Computed values

1. tin (Sn) (No. 221): DFT-PBEsol cell volume 27.93 Å³, number of atoms in the cell 1
2. KTlCu2Cl4 (No. 23): r2SCAN+rVV10 cell volume (16 atoms) 405.8 Å³
3. Co2Al5 (No. 194): revTPSS cell volume 376.3 Å³, number of formula units Z 4
4. Ce4SnSb2 (No. 122): r2SCAN+rVV10 cell volume 882.8 Å³, number of formula units Z 4
5. Zr2OSe3 (No. 11): r2SCAN+rVV10 cell volume 1571 Å³, number of formula units Z 12
6. PtTeSe (No. 164): rev-vdW-DF2 cell volume 273.9 Å³, number of atoms in the cell 12
7. ScAsO3 (No. 160): DFT-HSE06 cell volume (hexagonal axes, 15 atoms) 219.3 Å³, volume per atom 14.62 Å³
8. BeZnSe2 (No. 33): MACE-MPA-0 (machine-learned potential) cell volume (Z = 4) 328.4 Å³